Computed values

formula  symmetry  method  result
Na2AgCu3O6 (sodium silver copper oxide)  #12  HSE  calculated least direct gap 1.50 eV
RbCaIrH6  P63mc  r2SCAN, for one domain at 0 K  size of the longitudinal piezoelectric coefficient d along c 28.9 pC/N
TbNi2Si6  Cmcm  r²SCAN  density 5.37 g/cm³; energy above competing phases 78 meV/atom; states at Fermi level 0.19 per eV per atom
Ti2O3(C2O4)  #12  r2SCAN+D4  volume 17.7 Å³ per atom